Formula & Symmetry & System & Method & Remark & Result \\
\hline
CaNb2O6(100) deposited on BeTe(110) & - & - & r2SCAN+rVV10 with HSE06 band edges & - & valence offset (film less substrate) -0.48 eV; conduction offset (film less substrate) 2.42 eV \\
Pt7Ni2 & P-31m & (10-10) surface, terminated by NiPt2 over 3 Pt & r2SCAN meta-GGA & - & moment within spheres of topmost atoms (Ni) 1.27 μB \\
PuNp2Rb2Te6 & C2/m & - & r2SCAN+rVV10 & - & sizes of spin moments (with spin-orbit coupling, Np) 3.48 μB; sizes of spin moments (with spin-orbit coupling, Pu) 4.71 μB; net spin moment (with spin-orbit coupling) 11.65 μB per formula unit \\
amorphous (SiO2)0.735(Ta2O5)0.108(Al2O3)0.096(TiO2)0.06 & - & - & HSE06 hybrid DFT & a learned potential made the glass & theoretical gap with tail states 4.746 eV \\